We ran SOGGA on Hg3Zn3Se4Te2 (P3m1) and found that its cell volume (12 atoms) is 324.6 Å³.
We ran r²SCAN on bcc cobalt and found that its cell volume (2 atoms) is 21.95 Å³.
When normal spinel Mg2SnO4 (Fd-3m) is calculated with revTPSS, the cell volume (56 atoms) is 642.1 Å³.
When Pt7Ge2B2 (Cmmm) is calculated with r²SCAN, the cell volume (Z = 2) is 321.4 Å³.
We ran LDA on PbSbNO2 (Ima2) and found that its cell volume is 271.0 Å³, its number of formula units Z is 4 and its volume per atom is 13.55 Å³.
When KAuSe2O8 (P-1) is calculated with PBEsol, the cell volume (Z = 1) is 219.1 Å³.
We ran r²SCAN on silver fluorosilicate (C2/m) and found that its cell volume is 468.0 Å³ and its number of formula units Z is 4.
We ran MACE-MPA-0 (machine-learned potential) on BaHfSb2O8 (C2/m) and found that its cell volume is 436.9 Å³ and its number of formula units Z is 2.
We ran PBEsol on Nb4CN3 (P-3m1) and found that its cell volume is 84.36 Å³ and its number of formula units Z is 1.
When Na3AuI2 (I4/mmm) is calculated with HSE06, the cell volume is 388.3 Å³ and the number of atoms in the cell is 12.
When MnFe3(PO4)4 (Pc) is calculated with r²SCAN+U, the cell volume is 550.6 Å³, the number of atoms in the cell is 48 and the volume per atom is 11.47 Å³.
We ran PBEsol on Na2CrN2 (Ibam) and found that its cell volume (20 atoms) is 258.8 Å³.
We ran r²SCAN on Sr2GaNbO6 (I4/m) and found that its cell volume (Z = 2) is 246.2 Å³ and its volume per atom is 12.31 Å³.
We ran HSE06 on Sc2Co3Pt (R-3m) and found that its cell volume (hexagonal axes, Z = 3) is 274.9 Å³.
We ran OFR2 on MgZnO2 (I4_1/amd) and found that its cell volume is 152.0 Å³, its number of formula units Z is 4 and its volume per atom is 9.499 Å³.
We ran r²SCAN on Y7B (Cmcm) and found that its cell volume (64 atoms) is 1905 Å³ and its volume per atom is 29.77 Å³.
We ran HSE06 on hafnium(IV) nitride (I-43d) and found that its cell volume (28 atoms) is 431.2 Å³.
We ran PBEsol on ZrMoC2 (R-3m) and found that its cell volume (hexagonal axes) is 403.6 Å³ and its number of formula units Z is 9.
When In2Ga2AsP2Sb (P2) is calculated with SevenNet-l3i5 (machine-learned potential), the cell volume is 211.7 Å³ and the number of formula units Z is 1.
When cubic inverse perovskite Ca3GeO is calculated with LDA, the cell volume (Z = 1) is 97.72 Å³ and the volume per atom is 19.54 Å³.
We ran r²SCAN+U on HgNi8Co3(PO4)8 (P1) and found that its cell volume (52 atoms) is 580.8 Å³.
When BaBe2Sb2 (I4/mmm) is calculated with optB88-vdW, the cell volume (Z = 2) is 244.3 Å³.
When SrRh2 (Fd-3m) is calculated with PET-MAD-S 1.6 (machine-learned potential), the cell volume is 454.3 Å³, the number of formula units Z is 8 and the volume per atom is 18.93 Å³.
When In4LiI5 (R-3m) is calculated with HISS+SOC, the cell volume (hexagonal axes, 30 atoms) is 1181 Å³.
When Zn4CdS3Se2 (I4mm) is calculated with vdW-DF-cx, the cell volume is 376.5 Å³ and the number of formula units Z is 2.
When ThUHg6 (P4/mmm) is calculated with PBE, the cell volume is 206.4 Å³ and the number of formula units Z is 1.
When TlCuMnS2 (Cc) is calculated with r²SCAN, the cell volume is 408.2 Å³ and the number of formula units Z is 4.
We ran rVV10 on Hf2TiSe6 (P-31m) and found that its cell volume is 222.5 Å³ and its number of atoms in the cell is 9.
When LuLiSn2 (P4/nmm) is calculated with r²SCAN, the cell volume (Z = 2) is 181.8 Å³.
We ran HSE06+D3 on Rb2In2(Te4O10)(TeO3)2 (P-1) and found that its cell volume (26 atoms) is 440.2 Å³ and its volume per atom is 16.93 Å³.
When Ba5Al5Sn (P-6m2) is calculated with r²SCAN, the cell volume is 358.3 Å³ and the number of atoms in the cell is 11.
We ran r²SCAN on Pd6CuSn2 (C2/m) and found that its cell volume (18 atoms) is 281.5 Å³.